| Compound | Space group | Method | Result |
|---|---|---|---|
| GdRhIn2 | Cmcm | DFT (r2SCAN) | magnetisation 0.99 T; spin polarisation at Fermi level 16 % |
| Rb2Y2PaSe6 | C2/m | r2SCAN+rVV10 | magnetisation 0.032 T |
| yttrium copper palladium oxide Y₂CuPdO₆ | P2₁/c | r2SCAN+U | magnetisation 0.10 T |
| Fr2KRuF6 | Fm-3m | DFT (r2SCAN) | magnetisation 0.060 T |
| Mg2MnNi3 | P63/mmc | DFT (r2SCAN) | magnetisation 0.58 T; spin polarisation at Fermi level -20 % |
| MnO₂ (manganese dioxide) | R3̄m | r2SCAN+U+rVV10 | magnetisation 1.11 T |
| WCrPt6 | P4/mmm | DFT (r2SCAN) | magnetisation 0.42 T; spin polarisation at Fermi level 54 % |
| Pb₂Cu(BO₃)₂ | P2₁/c | r2SCAN+U | magnetisation 0.083 T |
| Cs₂RhCl₂F₄ | I4/mmm | DFT (r2SCAN) | magnetisation 0.056 T |
| Ba2NiTaO6 | Fm-3m | r2SCAN+U | magnetisation 0.089 T; spin polarisation at Fermi level 100 % |
| Pu3O5N | C2/c | DFT (r2SCAN) | magnetisation 1.10 T; spin polarisation at Fermi level 100 % |
| thallium uranium vanadium sulfide Tl₂UV₂S₆ | C2/m | DFT (r2SCAN) | magnetisation 0.27 T |
| lanthanum rhodium telluride La₇Rh₂Te₂ | Cm | DFT (r2SCAN) | magnetisation 0.008 T; spin polarisation at Fermi level -13 % |
| Eu₂BrClF₂ | P4mm | DFT (r2SCAN) | magnetisation 1.32 T |
| Tl₃GdP₂S₈ | P2₁ | r2SCAN+rVV10 | magnetisation 0.23 T |
| LiEuBS₃ | Pnma | DFT (r2SCAN) | magnetisation 0.70 T |
| rubidium potassium gold oxide Rb₂K₄Au₂O | I4/mmm | DFT (r2SCAN) | magnetisation 0.018 T; spin polarisation at Fermi level -8 % |
| Sr₄Ag intermetallic | Pm3̄m | DFT (r2SCAN) | magnetisation 0.007 T; spin polarisation at Fermi level -17 % |
| La₄CoGa intermetallic | C2/c | DFT (r2SCAN) | magnetisation 0.052 T; spin polarisation at Fermi level -14 % |
| Cr2ZrS4 | C2/m | DFT (r2SCAN) | magnetisation 0.64 T; spin polarisation at Fermi level 52 % |
| CaCo₂ intermetallic | Fd3̄m | DFT (r2SCAN) | magnetisation 0.70 T; spin polarisation at Fermi level -63 % |
| Mn₁₂Fe₁₇ intermetallic | I4̄3m | DFT (r2SCAN) | magnetisation 1.49 T; spin polarisation at Fermi level -37 % |
| barium nickel technetium oxide Ba₄NiTc₂O₁₂ | R3̄m | r2SCAN+U | magnetisation 0.090 T |
| C₂₀H₃₄N₂NiO₄P₂S₄ | P1̄ | r2SCAN+rVV10 | magnetisation 0.035 T |
| Pd3PtAu | P21/c | DFT (r2SCAN) | magnetisation 0.20 T; spin polarisation at Fermi level -51 % |
| Cs3NpF7 | Cm | r2SCAN+U | magnetisation 0.13 T |
| scandium bismuth nitride Sc₄Bi₂N | I4/mmm | DFT (r2SCAN) | magnetisation 0.14 T; spin polarisation at Fermi level -18 % |
| cobalt tin boride Co₁₀SnB₃ | Fm3̄m | DFT (r2SCAN) | magnetisation 0.93 T; spin polarisation at Fermi level -67 % |
| RbV5Se8 | C2/m | DFT (r2SCAN) | magnetisation 0.38 T; spin polarisation at Fermi level 100 % |
| cesium silver fluoride Cs₂AgF₈ | C2/m | DFT (r2SCAN) | magnetisation 0.054 T |
| Sc₄ZrIn intermetallic | Pmmm | DFT (r2SCAN) | magnetisation 0.081 T; spin polarisation at Fermi level 33 % |
| TaNi₈ intermetallic | I4/mmm | DFT (r2SCAN) | magnetisation 0.29 T; spin polarisation at Fermi level -68 % |